When LiAgO (F-43m, cubic) is calculated with r2SCAN, the lowest optical phonon at the zone centre (negative if imaginary) is 102.4 cm⁻¹.

When ZrIn3 (I4/mmm) is calculated with r2SCAN, the permittivity at 633 nm (ε1) is 5.8 and the permittivity at 633 nm (ε2) is 35.

When EuAuIn2 (Cmcm) is calculated with r2SCAN, the reflectance (450 nm) is 58 %, the reflectance (550 nm) is 58 %, the reflectance (633 nm) is 56 % and the reflectance (650 nm) is 55 %.

We ran r2SCAN on NbCuSi (Pnma, orthorhombic) and found that its colour CIELAB (L*) is 76, its colour CIELAB (a*) is 0.00, its colour CIELAB (b*) is 1 and its colour CIELAB (C*) is 1.

When MoAg₂ (Immm, orthorhombic) is calculated with r2SCAN+D3(BJ), the volume is 16 Å³ per atom.

We ran r2SCAN on Ca₂RhHfO₆ (P2₁/c, monoclinic) and found that its mean phonon frequency is 327 cm-1, its Debye temperature of the mean phonon frequency is 627 K, its widest phonon gap is 134 cm-1, its zero point energy is 60.7 meV/atom and its isochoric specific heat at 298 K is 0.435 J/(g K).

We ran r2SCAN on FeNi12Ge3 (P4/mmm) and found that its energy of formation is -0.2 eV per atom.

When a (0001)-oriented surface of Mg₂Al₂Se₅ (P-3m1, trigonal) (terminated by Se over Al, from the bulk band edges) is calculated with HSE06, the surface ionization energy is 5.4 eV.

We ran r2SCAN on BaZn2F6 (P-31m) and found that its energy above hull is 24 meV/atom, its cohesive energy is 4.26 eV/atom and its density is 4.56 g/cm³.

When P-3m1 Nd₂O₂Se(0001)/P2₁/c La₂Si₂O₇(001) is calculated with r2SCAN+rVV10, the work of separation is 0.956 J/m², the shortest distance across is 2.28 Å and the interface dipole is -0.502 eV.

We ran r2SCAN+U on CaAcPuO₆ (P-31c, trigonal) and found that its theoretical band gap is 2.2 eV.

We ran r2SCAN on YRhPtSi₂ (P4/nmm, tetragonal) and found that its width of hyperbolic range is 0.00 eV and its mean interband ε2 from 800 to 2500 nm is 33.

We ran r2SCAN+SOC on Ta₂V₃Fe (R-3m, rhombohedral) and found that its orbital moments (spins along c, Fe) is 0.057 μB and its orbital moments (spins along a, Ta) is 0.003 μB.

When Li₂PbSnSeS₃ (Cm, monoclinic) is calculated with HSE06, the theoretical least direct gap is 2.91 eV, the theoretical band gap with spin-orbit coupling is 2.05 eV and the theoretical least direct gap with spin-orbit coupling is 2.16 eV.

In experiments on CrCl3 (C2/m), the formation enthalpy is -570.3 kJ/mol (monoclinic, 298 K). When monoclinic CrCl₃ is calculated with BEEF-vdW, the energy of formation is -1.3 eV per atom.

When holes in Sr2Ge3O8 (C2/m) is calculated with HSE06+SOC, the Seebeck coefficient at 300 K (doping 1e+18 per cm³) is 762 μV/K, the Seebeck coefficient at 300 K (doping 1e+19 per cm³) is 564 μV/K, the Seebeck coefficient at 300 K (doping 1e+20 per cm³) is 365 μV/K and the Seebeck coefficient at 300 K (doping 1e+21 per cm³) is 166 μV/K.

We ran r2SCAN on MgPt₂Ga (P4/mmm, tetragonal) and found that its resistivity from phonons at 300 K (in the basal plane) is 6.171 μΩ cm, its resistivity from phonons at 300 K (along c) is 3.168 μΩ cm, its electron-phonon coupling constant λ is 0.229 and its electrons' mean free path at 300 K is 29.04 nm.

We ran r2SCAN+rVV10 on melt-quenched amorphous Se₅₇Ge₁₇Si₁₄Te₁₂ (remark: a learned potential made the glass) and found that its mean Born charge (Ge) is 2.27 e, its mean Born charge (Se) is -1.21 e, its mean Born charge (Si) is 2.32 e and its mean Born charge (Te) is -0.08 e.

We ran r2SCAN on LuOF (F-43m, cubic) and found that its energy of formation is -4.1 eV per atom.

We ran PET-MAD-S 1.6 (machine-learned potential) on Ge13C3 (R3m) and found that its shear modulus (Hill average) is 50.65 GPa, its Young's modulus (Hill average) is 127.2 GPa, its elastic constant C11 is 151.9 GPa, its elastic constant C12 is 43.00 GPa, its elastic constant C13 is 50.62 GPa and its elastic constant C33 is 196.2 GPa.

When FrBiTe₂ (R-3m, rhombohedral) is calculated with r2SCAN+rVV10, the theoretical band gap is 1.3 eV.

We ran r2SCAN+rVV10 on MnPS₃ (C2/m, monoclinic) (at 600 K) and found that its frequency below which heat is carried (50%) is 47 cm-1 and its frequency below which heat is carried (90%) is 104 cm-1.

We ran r2SCAN on CaPd₂F₈ (C2/m, monoclinic) (remark: has imaginary modes) and found that its most imaginary phonon frequency is -21 cm-1, its highest phonon frequency is 651 cm-1 and its highest longitudinal phonon frequency at gamma is 650 cm-1.

We ran r2SCAN with HSE06 band edges on nitrogen replacing silicon in NaSi (C2/c, monoclinic) (site 8f at 0.06 0.2 0.69) and found that its transition level above valence band (+1/-1) is 1.21 eV and its transition level below conduction band (+1/-1) is 0.47 eV.

We ran HSE06 on LaBN₂ (R-3c, rhombohedral) and found that its theoretical band gap is 3.1 eV.

We ran PBEsol+U on AmOCl (P4/nmm) and found that its highest polar longitudinal frequency is 540 cm-1.

We ran r2SCAN on ordered Ge₁.₅Si₁.₅C (Pmm2, orthorhombic) and found that its volume is 16 Å³ per atom.

When Ba₂Ni₂Ge (R-3m, rhombohedral) is calculated with r2SCAN+rVV10, the field gradient's asymmetry (Ni) is 0.00.

When Fe₆RhIr₃ (P2₁/m, monoclinic) is calculated with r2SCAN, the magnetisation is 2.02 T and the spin polarisation at Fermi level is -59 %.

We ran r2SCAN on V₆AuGe (Pm-3, cubic) and found that its quadrupole coupling size (Ge) is 6.64 MHz and its highest NQR line (Ge) is 1.11 MHz.

We ran r2SCAN+rVV10 on Imm2 Cu₂SnTe₃(121)/P-6m2 WC(10-11), lattice match 4 and found that its work of separation is 2.12 J/m², its shortest distance across is 2.64 Å and its contact potential is 0.665 eV.

When Sc₈P₄Se₃ (C2/m, monoclinic) is calculated with r2SCAN, the electrons per atom (filled shells, Sc 3d) is 1.9, the band centre from the Fermi level (filled shells, Sc 3d) is -2.91 eV, the electrons per atom (filled shells, P 3p) is 4.1, the band centre from the Fermi level (filled shells, P 3p) is -3.37 eV, the electrons per atom (filled shells, Se 4p) is 4.7 and the band centre from the Fermi level (filled shells, Se 4p) is -4.99 eV.